Calculated properties

Compound	Symmetry	Case	Functional	Remark	Result
LaSiP3	P21/c	electrons	HSE06 with spin–orbit coupling	-	peak relaxation-time-normalized power factor at 300 K with S at least 100 μV K⁻¹ in absolute value 3.3 ×10¹⁰ W/(m K² s)
ordered Mg0.5Cd0.5Te	Pmn21	electron carriers	r2SCAN with spin–orbit coupling	-	peak relaxation-time-normalized power factor at 600 K with S at least 100 μV K⁻¹ in absolute value 4.3 ×10¹⁰ W/(m K² s)
K2ZnCr4O14·2H2O	P-1	electrons	r2SCAN with spin–orbit coupling	The electrons are so heavy that they may hop rather than move in bands, which the calculation assumes	highest power factor normalised by the relaxation time at 300 K 3.5 ×10¹⁰ W/(m K² s); highest power factor normalised by the relaxation time at 600 K 3.3 ×10¹⁰ W/(m K² s); highest power factor normalised by the relaxation time at 900 K 3.0 ×10¹⁰ W/(m K² s)
AlCo2Ta2Sb	I-42d	holes	HSE06 with spin–orbit coupling	-	peak relaxation-time-normalized power factor at 300 K with S at least 100 μV K⁻¹ in absolute value 9.9 ×10¹⁰ W/(m K² s)
Zn2CdMgSe4	I-42m	electron carriers	r2SCAN with spin–orbit coupling	-	highest power factor normalised by the relaxation time at 300 K 1.5 ×10¹⁰ W/(m K² s); highest power factor normalised by the relaxation time at 600 K 4.2 ×10¹⁰ W/(m K² s); highest power factor normalised by the relaxation time at 900 K 7.6 ×10¹⁰ W/(m K² s)
BiLuO3	Pnma	holes	HSE06 with spin–orbit coupling	-	highest power factor normalised by the relaxation time at 300 K 5.7 ×10¹⁰ W/(m K² s); highest power factor normalised by the relaxation time at 600 K 18 ×10¹⁰ W/(m K² s); highest power factor normalised by the relaxation time at 900 K 28 ×10¹⁰ W/(m K² s)
Al4SrO7	Pmn21	holes	r2SCAN with spin–orbit coupling	The holes are so heavy that they may hop rather than move in bands, which the calculation assumes	highest power factor normalised by the relaxation time at 300 K 6.5 ×10¹⁰ W/(m K² s); highest power factor normalised by the relaxation time at 600 K 7.9 ×10¹⁰ W/(m K² s); highest power factor normalised by the relaxation time at 900 K 8.5 ×10¹⁰ W/(m K² s)
ordered Ga0.5Al0.5N	Pmc21	holes	r2SCAN with spin–orbit coupling	-	highest power factor normalised by the relaxation time at 300 K 16 ×10¹⁰ W/(m K² s); highest power factor normalised by the relaxation time at 600 K 43 ×10¹⁰ W/(m K² s); highest power factor normalised by the relaxation time at 900 K 67 ×10¹⁰ W/(m K² s)
AlBiF6	R-3	electron carriers	HSE06 with spin–orbit coupling	The electrons are so heavy that they may hop rather than move in bands, which the calculation assumes	highest power factor normalised by the relaxation time at 300 K 14 ×10¹⁰ W/(m K² s); highest power factor normalised by the relaxation time at 600 K 12 ×10¹⁰ W/(m K² s); highest power factor normalised by the relaxation time at 900 K 8.7 ×10¹⁰ W/(m K² s)
SnAg4P10	R3m	holes	HSE06 with spin–orbit coupling	-	peak relaxation-time-normalized power factor at 900 K with S at least 100 μV K⁻¹ in absolute value 13 ×10¹⁰ W/(m K² s)
PdBi2O4	P4/ncc	electron carriers	HSE06 with spin–orbit coupling	-	highest power factor normalised by the relaxation time at 300 K 6.3 ×10¹⁰ W/(m K² s); highest power factor normalised by the relaxation time at 600 K 19 ×10¹⁰ W/(m K² s); highest power factor normalised by the relaxation time at 900 K 33 ×10¹⁰ W/(m K² s)
Sr3Ge2B6O16	P-1	holes	HSE06 with spin–orbit coupling	The holes are so heavy that they may hop rather than move in bands, which the calculation assumes	highest power factor normalised by the relaxation time at 300 K 6.7 ×10¹⁰ W/(m K² s); highest power factor normalised by the relaxation time at 600 K 7.7 ×10¹⁰ W/(m K² s); highest power factor normalised by the relaxation time at 900 K 7.4 ×10¹⁰ W/(m K² s)
Al2Ru3Si3	P-1	holes	HSE06 with spin–orbit coupling	-	peak relaxation-time-normalized power factor at 300 K with S at least 100 μV K⁻¹ in absolute value 6.1 ×10¹⁰ W/(m K² s)
BiAgOS	P4/nmm	holes	r2SCAN with spin–orbit coupling	The undoped crystal's own electrons and holes change the coefficient by 10 μV/K or more up to 10¹⁸ per cm³ at 600 K and up to 10¹⁹ at 900 K, and the second set's often at heavier doping and lower temperature too. Those values, of which some even have their sign reversed, hang on the gap, and on giving electrons and holes the same relaxation time. r2SCAN usually makes a gap too narrow. HSE06 gives these bands a gap of 1.12 eV	highest power factor normalised by the relaxation time at 300 K 19 ×10¹⁰ W/(m K² s); highest power factor normalised by the relaxation time at 600 K 44 ×10¹⁰ W/(m K² s); highest power factor normalised by the relaxation time at 900 K 62 ×10¹⁰ W/(m K² s)
ZrYF7	P21	holes	HSE06 with spin–orbit coupling	The holes are so heavy that they may hop rather than move in bands, which the calculation assumes	highest power factor normalised by the relaxation time at 300 K 3.5 ×10¹⁰ W/(m K² s); highest power factor normalised by the relaxation time at 600 K 3.3 ×10¹⁰ W/(m K² s); highest power factor normalised by the relaxation time at 900 K 3.9 ×10¹⁰ W/(m K² s)
LiSi2B	P42/nmc	electrons	HSE06 with spin–orbit coupling	-	highest power factor normalised by the relaxation time at 300 K 42 ×10¹⁰ W/(m K² s); highest power factor normalised by the relaxation time at 600 K 89 ×10¹⁰ W/(m K² s); highest power factor normalised by the relaxation time at 900 K 110 ×10¹⁰ W/(m K² s)
InZnPS	R3m	electron carriers	r2SCAN with spin–orbit coupling	-	highest power factor normalised by the relaxation time at 300 K 1.5 ×10¹⁰ W/(m K² s); highest power factor normalised by the relaxation time at 600 K 4.2 ×10¹⁰ W/(m K² s); highest power factor normalised by the relaxation time at 900 K 7.7 ×10¹⁰ W/(m K² s)
BiMg2SrSb	P3m1	holes	r2SCAN with spin–orbit coupling	The undoped crystal's own electrons and holes change the coefficient by 10 μV/K or more up to 10¹⁸ per cm³ at 900 K, and the second set's often at heavier doping and lower temperature too. Those values hang on the gap, and on giving electrons and holes the same relaxation time. r2SCAN usually makes a gap too narrow. HSE06 gives these bands a gap of 0.86 eV	peak relaxation-time-normalized power factor at 300 K with S at least 100 μV K⁻¹ in absolute value 3.9 ×10¹⁰ W/(m K² s)
Al2MgH8	P-3m1	electron carriers	HSE06 with spin–orbit coupling	-	highest power factor normalised by the relaxation time at 300 K 8.3 ×10¹⁰ W/(m K² s); highest power factor normalised by the relaxation time at 600 K 22 ×10¹⁰ W/(m K² s); highest power factor normalised by the relaxation time at 900 K 41 ×10¹⁰ W/(m K² s)
GaAg2BSe4	I-4	holes	r2SCAN with spin–orbit coupling	-	highest power factor normalised by the relaxation time at 300 K 25 ×10¹⁰ W/(m K² s); highest power factor normalised by the relaxation time at 600 K 53 ×10¹⁰ W/(m K² s); highest power factor normalised by the relaxation time at 900 K 64 ×10¹⁰ W/(m K² s)
PbAg2O2	C2/c	holes	HSE06 with spin–orbit coupling	-	highest power factor normalised by the relaxation time at 300 K 18 ×10¹⁰ W/(m K² s); highest power factor normalised by the relaxation time at 600 K 37 ×10¹⁰ W/(m K² s); highest power factor normalised by the relaxation time at 900 K 49 ×10¹⁰ W/(m K² s)
Ti3Ba2O8	C2/m	electron carriers	HSE06 with spin–orbit coupling	-	highest power factor normalised by the relaxation time at 300 K 16 ×10¹⁰ W/(m K² s); highest power factor normalised by the relaxation time at 600 K 26 ×10¹⁰ W/(m K² s); highest power factor normalised by the relaxation time at 900 K 31 ×10¹⁰ W/(m K² s)
Cu2AgPS4	Pmn21	holes	r2SCAN with spin–orbit coupling	-	peak relaxation-time-normalized power factor at 300 K with S at least 100 μV K⁻¹ in absolute value 4.0 ×10¹⁰ W/(m K² s)
CuTaO3	Pnma	electrons	r2SCAN with spin–orbit coupling	The undoped crystal's own electrons and holes change the coefficient by 10 μV/K or more up to 10¹⁹ per cm³ at 900 K, and the second set's often at heavier doping and lower temperature too. Those values hang on the gap, and on giving electrons and holes the same relaxation time. r2SCAN usually makes a gap too narrow. HSE06 gives these bands a gap of 2.03 eV	highest power factor normalised by the relaxation time at 300 K 29 ×10¹⁰ W/(m K² s); highest power factor normalised by the relaxation time at 600 K 67 ×10¹⁰ W/(m K² s); highest power factor normalised by the relaxation time at 900 K 100 ×10¹⁰ W/(m K² s)
MgNb2O6	Pbcn	electrons	HSE06 with spin–orbit coupling	The electrons are so heavy that they may hop rather than move in bands, which the calculation assumes	highest power factor normalised by the relaxation time at 300 K 11 ×10¹⁰ W/(m K² s); highest power factor normalised by the relaxation time at 900 K 11 ×10¹⁰ W/(m K² s)
MgCaSr2Se4	P2/m	holes	r2SCAN with spin–orbit coupling	-	highest power factor normalised by the relaxation time at 300 K 5.5 ×10¹⁰ W/(m K² s); highest power factor normalised by the relaxation time at 600 K 15 ×10¹⁰ W/(m K² s); highest power factor normalised by the relaxation time at 900 K 27 ×10¹⁰ W/(m K² s)
Ba2SnS4	P21/c	holes	HSE06 with spin–orbit coupling	-	highest power factor normalised by the relaxation time at 300 K 7.7 ×10¹⁰ W/(m K² s); highest power factor normalised by the relaxation time at 600 K 7.5 ×10¹⁰ W/(m K² s); highest power factor normalised by the relaxation time at 900 K 6.8 ×10¹⁰ W/(m K² s)
Sc2KF7	Cmmm	electron carriers	HSE06 with spin–orbit coupling	-	highest power factor normalised by the relaxation time at 300 K 8.7 ×10¹⁰ W/(m K² s); highest power factor normalised by the relaxation time at 600 K 22 ×10¹⁰ W/(m K² s); highest power factor normalised by the relaxation time at 900 K 35 ×10¹⁰ W/(m K² s)
Sc7CoBr12	R-3	holes	HSE06 with spin–orbit coupling	-	highest power factor normalised by the relaxation time at 300 K 12 ×10¹⁰ W/(m K² s); highest power factor normalised by the relaxation time at 600 K 13 ×10¹⁰ W/(m K² s); highest power factor normalised by the relaxation time at 900 K 12 ×10¹⁰ W/(m K² s)
Ca5As4	Cmce	electron carriers	r2SCAN with spin–orbit coupling	The undoped crystal's own electrons and holes change the coefficient by 10 μV/K or more up to 10¹⁹ per cm³ at 600 K and up to 10²⁰ at 900 K, and the second set's often at heavier doping and lower temperature too. Those values hang on the gap, and on giving electrons and holes the same relaxation time. r2SCAN usually makes a gap too narrow. HSE06 gives these bands a gap of 0.80 eV	highest power factor normalised by the relaxation time at 300 K 51 ×10¹⁰ W/(m K² s); highest power factor normalised by the relaxation time at 600 K 74 ×10¹⁰ W/(m K² s); highest power factor normalised by the relaxation time at 900 K 83 ×10¹⁰ W/(m K² s)
tetragonal TlS	I4/mcm	electron carriers	HSE06 with spin–orbit coupling	-	peak relaxation-time-normalized power factor at 300 K with S at least 100 μV K⁻¹ in absolute value 9.7 ×10¹⁰ W/(m K² s); peak relaxation-time-normalized power factor at 600 K with S at least 100 μV K⁻¹ in absolute value 39 ×10¹⁰ W/(m K² s)
In2Ca2O5	Ima2	holes	HSE06 with spin–orbit coupling	-	highest power factor normalised by the relaxation time at 300 K 8.5 ×10¹⁰ W/(m K² s); highest power factor normalised by the relaxation time at 600 K 16 ×10¹⁰ W/(m K² s); highest power factor normalised by the relaxation time at 900 K 22 ×10¹⁰ W/(m K² s)